Calculated properties

SiC (silicon carbide), vacancy-assisted diffusion of substitutional S on Si sites, 3C, q = +1, unpaired electrons: 1; r²SCAN (remark: this method missed its lab check); 3D migration barrier 5.63 eV
C (space group Fd-3m), H migration by the interstitial mechanism, diamond-cubic, charge +1; HSE; 3D migration barrier 0.16 eV
monoclinic HfO2 (hafnia) (space group P21/c, monoclinic), C interstitial migration, monoclinic, q = -2; r²SCAN; migration energy in the (1 0 0) plane 2.09 eV; upper bound on the 3D migration barrier 2.20 eV
tetragonal TiO2 (titania) (space group I41/amd, tetragonal), vacancy-assisted diffusion of substitutional Ta on Ti sites, anatase, q = -3; HSE (remark: The r2SCAN search in 96 sites also met a path whose top is at only about 2.3 eV); E_m along [1 0 0] 2.96 eV; energy of the highest-lying transition state in which the impurity atom moves 2.08 eV
AlN (aluminum nitride), Hf interstitial migration, wurtzite, q = +4; HSE (remark: In r2SCAN a form with the displaced host atom further from the guest, or the host further rearranged, lies up to 0.6 eV below the lowest compact form; this method missed its lab check); diffusion barrier in the (0 0 1) plane 1.79 eV